First-principles data

Within r2SCAN, orthorhombic palladium tetrafluoride (Fdd2, #43) is found to have a high-frequency relative permittivity of 4.04, an ionic dielectric constant of 0.86, an index of refraction (n) of 2.01, an optical birefringence of 0.310, a normal-incidence reflectivity from ε∞ of 0.113 and an αel of 7.51 Å³ per formula unit.